DFT results

| Compound | Space group | Method | Result |
|---|---|---|---|
| O8TaV3 | Cmmm, orthorhombic | PET-OMat-S (machine-learned potential) | cell volume (24 atoms) 261.4 Å³ |
| ordered Cd0.25Hg0.5Mg0.25S0.25Se0.75 | Pm, monoclinic | r2SCAN | cell volume 220.7 Å³; number of atoms in the cell 8 |
| C16H14IN5 | P2_1, monoclinic | r2SCAN+rVV10 | cell volume (Z = 2) 763.2 Å³ |
| BaSrZrTiO6 | Pmm2 | MACE-MPA-0 (machine-learned potential) | cell volume 141.1 Å³; number of formula units Z 1 |
| LaY3Ru4Pb4Si4 | Cm | r2SCAN | cell volume 681.4 Å³; number of formula units Z 2; volume per atom 21.30 Å³ |
| CGe2 | I-4m2, tetragonal | PBEsol | cell volume 179.9 Å³; number of formula units Z 4; volume per atom 14.99 Å³ |
| Pb4SSeTe2 | Pmm2, orthorhombic | LC-ωPBE | cell volume 244.5 Å³; number of formula units Z 1 |
| HfNbZn6 | P4/mmm, tetragonal | SevenNet-l3i5 (machine-learned potential) | cell volume (Z = 1) 127.3 Å³ |
| P2SrZn2 | I4/mmm, tetragonal | SCAN | cell volume 198.9 Å³; number of atoms in the cell 10 |
| Sr2GeSbTe5 | Cmc21 | r2SCAN+rVV10 | cell volume (Z = 4) 1196 Å³ |
| Ga2Te3 | R-3m, rhombohedral | PBE+D3(BJ) | cell volume (hexagonal axes, 15 atoms) 387.2 Å³; volume per atom 25.82 Å³ |
| HfN5Nb2Ti2 | R-3m, rhombohedral | PET-MAD-S 1.6 (machine-learned potential) | cell volume (hexagonal axes) 314.6 Å³; number of formula units Z 3 |